Simulation summary

Zn$_{2}$Au$_{3}$Ca (Cmcm, No. 63) / DFT (r2SCAN) / volume-specific absorption cross-section σ$_{abs}$/V of a small sphere in H₂O (400–700 nm) 22 μm²/μm³ / volume-specific absorption cross-section σ$_{abs}$/V of a small sphere in H₂O (700–1350 nm) 4.1 μm²/μm³
LaMgGe2 (I41/amd) / DFT (r2SCAN) / volume-specific absorption cross-section σ$_{abs}$/V of a small sphere in H₂O (400–700 nm) 13 μm²/μm³ / volume-specific absorption cross-section σ$_{abs}$/V of a small sphere in H₂O (700–1350 nm) 5.7 μm²/μm³
Cu$_{2}$NiY (Cmcm, No. 63) / DFT (r2SCAN) / volume-specific absorption cross-section σ$_{abs}$/V of a small sphere in H₂O (400–700 nm) 18 μm²/μm³ / volume-specific absorption cross-section σ$_{abs}$/V of a small sphere in H₂O (700–1350 nm) 5.0 μm²/μm³
Zn$_{3}$FeSc$_{2}$ (R$\bar{3}$m, No. 166) / DFT (r2SCAN) / volume-specific absorption cross-section σ$_{abs}$/V of a small sphere in H₂O (400–700 nm) 21 μm²/μm³ / volume-specific absorption cross-section σ$_{abs}$/V of a small sphere in H₂O (700–1350 nm) 6.0 μm²/μm³
Pt$_{2}$NiZr (I4/mmm, No. 139) / DFT (r2SCAN) / volume-specific absorption cross-section σ$_{abs}$/V of a small sphere in H₂O (400–700 nm) 8.5 μm²/μm³ / volume-specific absorption cross-section σ$_{abs}$/V of a small sphere in H₂O (700–1350 nm) 5.0 μm²/μm³
Nb4Au (Fmmm) / DFT (r2SCAN) / volume-specific absorption cross-section σ$_{abs}$/V of a small sphere in H₂O (400–700 nm) 13 μm²/μm³ / volume-specific absorption cross-section σ$_{abs}$/V of a small sphere in H₂O (700–1350 nm) 3.3 μm²/μm³
ScO (Fm-3m) / DFT (r2SCAN) / volume-specific absorption cross-section σ$_{abs}$/V of a small sphere in H₂O (400–700 nm) 92 μm²/μm³ / volume-specific absorption cross-section σ$_{abs}$/V of a small sphere in H₂O (700–1350 nm) 1.1 μm²/μm³
V$_{2}$CS (R$\bar{3}$m, No. 166) / DFT (r2SCAN) / volume-specific absorption cross-section σ$_{abs}$/V of a small sphere in H₂O (400–700 nm) 17 μm²/μm³ / volume-specific absorption cross-section σ$_{abs}$/V of a small sphere in H₂O (700–1350 nm) 5.2 μm²/μm³
Ga$_{2}$Au$_{4}$Sr$_{3}$ (C2/m, No. 12) / DFT (r2SCAN) / volume-specific absorption cross-section σ$_{abs}$/V of a small sphere in H₂O (400–700 nm) 25 μm²/μm³ / volume-specific absorption cross-section σ$_{abs}$/V of a small sphere in H₂O (700–1350 nm) 6.2 μm²/μm³
RuNb$_{5}$Ta$_{4}$ (P4/mmm, No. 123) / DFT (r2SCAN) / volume-specific absorption cross-section σ$_{abs}$/V of a small sphere in H₂O (400–700 nm) 14 μm²/μm³ / volume-specific absorption cross-section σ$_{abs}$/V of a small sphere in H₂O (700–1350 nm) 3.9 μm²/μm³
CrCu$_{3}$S$_{4}$ (P$\bar{4}$3m, No. 215) / DFT (r2SCAN) / volume-specific absorption cross-section σ$_{abs}$/V of a small sphere in H₂O (400–700 nm) 13 μm²/μm³ / volume-specific absorption cross-section σ$_{abs}$/V of a small sphere in H₂O (700–1350 nm) 3.1 μm²/μm³
IrNiTiMg (F$\bar{4}$3m, No. 216) / DFT (r2SCAN) / volume-specific absorption cross-section σ$_{abs}$/V of a small sphere in H₂O (400–700 nm) 12 μm²/μm³ / volume-specific absorption cross-section σ$_{abs}$/V of a small sphere in H₂O (700–1350 nm) 6.1 μm²/μm³